Simulation summary

compound  symmetry  method  result
MoSe4Cl  P-1, no. 2  r2SCAN+rVV10  me* at 8° from [1−1−1] 0.38 m₀; electron effective mass at 19° from the a axis 1.1 m₀; me* at 11° from [01−1] 1.4 m₀
BiPdTeO6  P-31c  r2SCAN meta-GGA  ab-plane effective electron mass 1.0 m₀; electron effective mass along c 0.90 m₀
AgTiF5  C2/c  r2SCAN meta-GGA  electron effective mass in a direction tilted 6 degrees from the c axis 2.1 m₀; electron effective mass m* along a direction tilted 6° from the reciprocal axis a* 2.7 m₀
Zn2SnSiAs4  I-42m  r2SCAN meta-GGA  ab-plane effective electron mass 0.13 m₀; electron effective mass along c 0.23 m₀
CaCdP2O7  P-1, no. 2  r2SCAN meta-GGA  me* at 16° from [01−1] 0.49 m₀; electron effective mass at 13° from the a axis 0.50 m₀; me* at 19° from [011] 0.63 m₀
SrRuSbO6  P312, no. 149  r2SCAN meta-GGA  ab-plane effective electron mass 2.1 m₀
copper(II) hexafluorotitanate  P-1, no. 2  r2SCAN meta-GGA  electron effective mass in a direction tilted 2 degrees from the c axis 7.8 m₀; electron effective mass at 3° from the a axis 25 m₀
C6H4Br2S3  P2_1/c, no. 14  r2SCAN+rVV10  electron effective mass in a direction tilted 14 degrees from the c axis 3.0 m₀; electron effective mass me* along the b direction 4.4 m₀; electron effective mass m* along a direction tilted 14° from the reciprocal axis a* 6.8 m₀
Be3AlH9  Cc  r2SCAN meta-GGA  electron effective mass me* along the b direction 0.38 m₀; me* (⊥ ab) 0.51 m₀; effective electron mass in the a direction 1.2 m₀
BaPt(BO3)2  R-3  r2SCAN meta-GGA  ab-plane effective electron mass 1.9 m₀; electron effective mass along c 3.2 m₀
Ca2SiO3Cl2  I4/m  r2SCAN meta-GGA  ab-plane effective electron mass 0.52 m₀; electron effective mass along c 0.48 m₀
Sc2Ti2O5Se2  I4/mmm  r2SCAN meta-GGA  ab-plane effective electron mass 0.65 m₀
SrPuO2Cl  P2_1/m, no. 11  r2SCAN meta-GGA  electron effective mass me* along the b direction 1.8 m₀
Mn7V5O16  P2_1/c, no. 14  r2SCAN+U  effective electron mass in the a direction 1.1 m₀; electron effective mass me* along the b direction 2.6 m₀; me* (⊥ ab) 11 m₀
AgCrF4  Pmna  r2SCAN+U  electron effective mass along c 1.4 m₀; effective electron mass in the a direction 1.6 m₀
SrAlAmO4  I4mm, no. 107  r2SCAN meta-GGA  ab-plane effective electron mass 8.5 m₀